DFT results

* monoclinic C14H18O7 (space group No. 4): r2SCAN+rVV10 2p orbital population per C atom (occupied states) 2.7, VBM-referenced center of mass of the occupied C 2p partial DOS -4.85 eV, 1s orbital population per H atom (occupied states) 0.7, VBM-referenced center of mass of the occupied H 1s partial DOS -5.42 eV, 2p orbital population per O atom (occupied states) 4.6, VBM-referenced center of mass of the occupied O 2p partial DOS -3.93 eV
* monoclinic C4H11NO2 (space group No. 14): r2SCAN+rVV10 2p orbital population per C atom (occupied states) 2.9, VBM-referenced center of mass of the occupied C 2p partial DOS -4.75 eV, 1s orbital population per H atom (occupied states) 0.7, VBM-referenced center of mass of the occupied H 1s partial DOS -5.49 eV, 2p orbital population per O atom (occupied states) 4.8, VBM-referenced center of mass of the occupied O 2p partial DOS -3.43 eV
* cubic Ti6ZnBi (space group No. 200): r²SCAN 3d orbital population per Ti atom (occupied states) 3.0, occupied Ti 3d band center relative to the Fermi level -1.25 eV, 3d orbital population per Zn atom (occupied states) 9.9, occupied Zn 3d band center relative to the Fermi level -6.99 eV, 6s orbital population per Bi atom (occupied states) 1.6, occupied Bi 6s band center relative to the Fermi level -12.29 eV
* rhombohedral SrPtZnGa (space group No. 160): r²SCAN 4p orbital population per Ga atom (occupied states) 2.9, occupied Ga 4p band center relative to the Fermi level -3.00 eV
* tetragonal CrSnRuO6 (space group No. 102): r2SCAN+U 3d orbital population per Cr atom (occupied states) 4.0, VBM-referenced center of mass of the occupied Cr 3d partial DOS -2.52 eV, 5s orbital population per Sn atom (occupied states) 0.6, VBM-referenced center of mass of the occupied Sn 5s partial DOS -7.36 eV, 5p orbital population per Sn atom (occupied states) 0.8, VBM-referenced center of mass of the occupied Sn 5p partial DOS -5.15 eV
* Rh7Te (space group Fm-3m): r²SCAN 4d orbital population per Rh atom (occupied states) 8.2, occupied Rh 4d band center relative to the Fermi level -2.91 eV, 5s orbital population per Te atom (occupied states) 1.7, occupied Te 5s band center relative to the Fermi level -13.23 eV, 5p orbital population per Te atom (occupied states) 3.5, occupied Te 5p band center relative to the Fermi level -6.58 eV
* cubic Ca4Sb6O19 (space group No. 197): r²SCAN 5s orbital population per Sb atom (occupied states) 0.7, VBM-referenced center of mass of the occupied Sb 5s partial DOS -8.02 eV, 5p orbital population per Sb atom (occupied states) 1.1, VBM-referenced center of mass of the occupied Sb 5p partial DOS -4.58 eV, 2p orbital population per O atom (occupied states) 5.1, VBM-referenced center of mass of the occupied O 2p partial DOS -2.20 eV
* monoclinic BaNi3Sb2 (space group No. 12): r²SCAN 5p orbital population per Sb atom (occupied states) 4.0, occupied Sb 5p band center relative to the Fermi level -3.52 eV
* K4ZnPu3O12 (space group Im-3m): r2SCAN+U 3p orbital population per K atom (occupied states) 6.0, VBM-referenced center of mass of the occupied K 3p partial DOS -12.06 eV, 3d orbital population per Zn atom (occupied states) 10, VBM-referenced center of mass of the occupied Zn 3d partial DOS -5.68 eV, 6d orbital population per Pu atom (occupied states) 1.6, VBM-referenced center of mass of the occupied Pu 6d partial DOS -3.54 eV
* tetragonal Sc3Ag2Ga (space group No. 123): r²SCAN 4p orbital population per Ga atom (occupied states) 2.6, occupied Ga 4p band center relative to the Fermi level -2.42 eV
* triclinic C8H17NO8 (space group No. 2): r2SCAN+rVV10 2p orbital population per N atom (occupied states) 3.6, VBM-referenced center of mass of the occupied N 2p partial DOS -6.71 eV
* tetragonal La2Rh3ZnSi4 (space group No. 115): r²SCAN 3d orbital population per Zn atom (occupied states) 9.9, occupied Zn 3d band center relative to the Fermi level -7.54 eV, 3p orbital population per Si atom (occupied states) 2.9, occupied Si 3p band center relative to the Fermi level -3.23 eV
* monoclinic InSnF7 (space group No. 14): r²SCAN 5s orbital population per In atom (occupied states) 0.4, VBM-referenced center of mass of the occupied In 5s partial DOS -4.52 eV, 5p orbital population per In atom (occupied states) 0.5, VBM-referenced center of mass of the occupied In 5p partial DOS -2.81 eV, 5s orbital population per Sn atom (occupied states) 0.5, VBM-referenced center of mass of the occupied Sn 5s partial DOS -5.65 eV
* orthorhombic Ta2Nb3Mo (space group No. 65): r²SCAN 5d orbital population per Ta atom (occupied states) 3.9, occupied Ta 5d band center relative to the Fermi level -1.69 eV, 4d orbital population per Nb atom (occupied states) 4.3, occupied Nb 4d band center relative to the Fermi level -1.82 eV, 4d orbital population per Mo atom (occupied states) 5.3, occupied Mo 4d band center relative to the Fermi level -1.90 eV
* monoclinic LaPu2I6 (space group No. 12): r2SCAN+rVV10 5p orbital population per I atom (occupied states) 5.1, occupied I 5p band center relative to the Fermi level -4.23 eV
* tetragonal Ba2NiTe2F2 (space group No. 115): r²SCAN 5p orbital population per Ba atom (occupied states) 6.0, occupied Ba 5p band center relative to the Fermi level -13.06 eV, 3d orbital population per Ni atom (occupied states) 8.9, occupied Ni 3d band center relative to the Fermi level -1.85 eV, 5s orbital population per Te atom (occupied states) 1.8, occupied Te 5s band center relative to the Fermi level -10.89 eV
* monoclinic KLiPbO3 (space group No. 11): r²SCAN 2p orbital population per O atom (occupied states) 5.1, VBM-referenced center of mass of the occupied O 2p partial DOS -1.31 eV
* tetragonal NpPS4 (space group No. 142): r²SCAN 6d orbital population per Np atom (occupied states) 1.8, 5f orbital population per Np atom (occupied states) 4.2, VBM-referenced center of mass of the occupied Np 5f partial DOS -0.22 eV, 3p orbital population per P atom (occupied states) 2.8, 3p orbital population per S atom (occupied states) 4.5, VBM-referenced center of mass of the occupied S 3p partial DOS -3.14 eV
* tetragonal Zr2TaRu5B2 (space group No. 127): r²SCAN 2p orbital population per B atom (occupied states) 2.4, occupied B 2p band center relative to the Fermi level -4.00 eV
* orthorhombic La3NiRu (space group No. 59): r²SCAN 4d orbital population per Ru atom (occupied states) 7.4, occupied Ru 4d band center relative to the Fermi level -1.93 eV
* monoclinic Y3Ag4MnS8 (space group No. 12): r²SCAN 4d orbital population per Ag atom (occupied states) 9.8, VBM-referenced center of mass of the occupied Ag 4d partial DOS -3.09 eV, 4d orbital population per Y atom (occupied states) 1.8, 3d orbital population per Mn atom (occupied states) 5.2, VBM-referenced center of mass of the occupied Mn 3d partial DOS -3.43 eV, 3p orbital population per S atom (occupied states) 4.9
* orthorhombic Sr5Bi2Sb2 (space group No. 64): r2SCAN+rVV10 5p orbital population per Sb atom (occupied states) 4.4, VBM-referenced center of mass of the occupied Sb 5p partial DOS -2.49 eV
* orthorhombic Ti3CuN (space group No. 63): r²SCAN 3d orbital population per Ti atom (occupied states) 2.8, occupied Ti 3d band center relative to the Fermi level -1.93 eV, 3d orbital population per Cu atom (occupied states) 9.6, occupied Cu 3d band center relative to the Fermi level -3.63 eV, 2p orbital population per N atom (occupied states) 4.2, occupied N 2p band center relative to the Fermi level -5.32 eV
* trigonal BiCdIrO6 (space group No. 163): r²SCAN 6s orbital population per Bi atom (occupied states) 1.3, VBM-referenced center of mass of the occupied Bi 6s partial DOS -8.92 eV, 6p orbital population per Bi atom (occupied states) 1.1, VBM-referenced center of mass of the occupied Bi 6p partial DOS -4.69 eV, 4d orbital population per Cd atom (occupied states) 9.9, VBM-referenced center of mass of the occupied Cd 4d partial DOS -6.94 eV